Computed values

RuBe (Pm-3m) / PBE / shear modulus 105.6 GPa / Young's modulus 274 GPa
Eu2Ru3IrAs4 (C222, #21) / r2SCAN / shear modulus 41 GPa / Young's modulus 105 GPa